Simulation summary

We ran r2SCAN on the (010) surface of SrSn4 in Cmcm (ending in half a plane of Sn over Sn) and found that its tensile surface stress averaged over directions is 0.0 N/m.
We ran r²SCAN+rVV10 shifted to the HSE06 gap on K3CeBi2S6 in C2/m and found that its onset of direct absorption at 1 per μm is 4.95 eV, its theoretical onset above band gap is 1.95 eV, its onset of direct absorption at 10 per μm is 5.12 eV, its direct absorption at 589 nm is 0.00 per μm and its efficiency of an ideal solar cell 0.5 μm thick by direct absorption is 1.2 %.
We ran r²SCAN+U on Ag3CuF7 in Cc and found that its mean Bader charge (Ag) is 1.12 e, its mean Bader charge (Cu) is 1.43 e and its mean Bader charge (F) is -0.68 e.
We ran HSE06 on a Nb atom occupying a Cu lattice site in L12 PdCu3 (1-in-24 replacement) and found that its density of states within about 0.4 eV of the Fermi level is 0.212 states/eV per atom.
When a Li atom occupying a Ca lattice site in Ba2CaBi2 in Cmc21 is calculated with r²SCAN+rVV10 with HSE06 band edges, the unpaired electrons (charge 0) is 1 and the unpaired electrons (charge -1) is 0.00.
We ran PBEsol on Ag5Cu3 in P2/m and found that its bulk modulus is 132 GPa.
We ran r²SCAN+rVV10 shifted to the HSE06 gap on Pb2RuCl8 in C2/m and found that its theoretical onset above band gap is 0.09 eV, its onset of direct absorption at 10 per μm is 2.82 eV, its direct absorption at 589 nm is 1.8 per μm and its efficiency of an ideal solar cell 0.5 μm thick by direct absorption is 18.4 %.
When NiTcO3 in R-3 is calculated with r²SCAN+U, the shear modulus is 60 GPa and the Young's modulus is 163 GPa.
We ran r2SCAN on rubidium bromate in R3m and found that its largest Pockels coefficient is 2.65 pm/V, its largest n3r is 10.1 pm/V and its largest n3r over the permittivity along the field is 1.86 pm/V.
We ran HSE06 on L10 VIr in P4/mmm (+5.4% shear strain between [110] and [001]) and found that its lowest optical phonon at the zone centre (negative if imaginary) is 158.6 cm⁻¹.
We ran r²SCAN shifted to the HSE06 gap on HfIrZnAl in F-43m and found that its refractive index at long wavelengths is 4.80, its electronic permittivity is 23.1, its refractive index at 589 nm is 4.60, its onset of direct absorption at 1 per μm is 1.22 eV, its theoretical onset above band gap is 0.84 eV and its onset of direct absorption at 10 per μm is 1.47 eV.
When Cs3TlTe4 in Immm is calculated with r²SCAN+rVV10, the theoretical least direct gap is 0.54 eV and the theoretical band gap with spin-orbit coupling is 0.27 eV.
We ran r²SCAN with HSE06 band edges on a F atom occupying a S lattice site in Cu2SiS3 in Cmc21 (lattice site 4a (0 0.34 0.84), growth environment most favourable for its incorporation) and found that its formation energy with Fermi level in mid gap is 1.66 eV.
When KZnAsSe3 in P21/m is calculated with r²SCAN+rVV10, the mean Bader charge (K) is 0.82 e, the mean Bader charge (Zn) is 0.77 e, the mean Bader charge (As) is 0.68 e and the mean Bader charge (Se) is -0.76 e.
When LaEr3S6 in P21/m (at 600 K) is calculated with r2SCAN, the lattice thermal conductivity is 1.8 W/(m K), the isotopically pure lattice thermal conductivity is 1.8 W/(m K), the lattice thermal conductivity in 100 nm grains is 1.4 W/(m K), the lattice thermal diffusivity is 1.0 mm²/s, the isochoric heat capacity is 1.73 MJ/(m³ K) and the heat capacity weighted anharmonic linewidth percent of frequency is 3.7.
We ran HSE06 on the (101) surface of La2Rh2Pd in P4/mbm (3.4 Å thick) and found that its density of states within about 0.2 eV of the Fermi level is 0.375 states/eV per atom.
When CuSiO3 in Pmma (-1.6% biaxial strain in the (001) plane) is calculated with rev-vdW-DF2 (remark: not the ground state; doubtful: the gap is so narrow that the bands may be inverted), the mean electron effective mass is 2.13 electron masses.
We ran r2SCAN on Hf2Fe3Ir in R-3m and found that its resistivity times mean free path along worst axis is 14.8 ×10⁻¹⁶ Ω m² and its spin polarisation of current is 6 %.
When LaCu5In7 in Imm2 is calculated with r2SCAN, the nearest neighbours (Cu–In) is 2.69 Å, the nearest neighbours (Cu–Cu) is 2.71 Å, the nearest neighbours (In–In) is 2.96 Å and the nearest neighbours (La–In) is 3.19 Å.
When Ga2Al3N4P in I-4m2 is calculated with TM, the density of states within about 0.2 eV of the Fermi level is 0.022 states/eV per atom.
We ran r2SCAN on Ta5Ru in C2/m and found that its elastic constant (C44) is 91.6 GPa, its elastic constant (C55) is 92.5 GPa, its elastic constant (C66) is 86.6 GPa, its elastic constant (C15) is 3.5 GPa, its elastic constant (C25) is -3.0 GPa and its elastic constant (C35) is 10.3 GPa.
When Zr7Rh3 in P63mc is calculated with r2SCAN, the reflectance (450 nm) is 51 %, the reflectance (550 nm) is 56 %, the reflectance (633 nm) is 59 % and the reflectance (650 nm) is 59 %.
We ran r2SCAN on Sc6RuCu5 in Cmmm and found that its plasma frequency is 4.54 eV, its rms Fermi velocity is 4.32 ×10⁵ m/s, its resistivity times mean free path is 10.9 ×10⁻¹⁶ Ω m², its lowest plasma frequency is 4.24 eV, its highest plasma frequency is 4.84 eV and its resistivity times mean free path along best axis is 9.97 ×10⁻¹⁶ Ω m².
We ran r2SCAN on Hf3Al4C6 in R-3m and found that its shear modulus is 151 GPa, its Young's modulus is 364 GPa, its Poisson ratio is 0.20, its density is 7.68 g/cm³, its hydrostatic bulk modulus is 205 GPa and its universal anisotropy index is 0.04.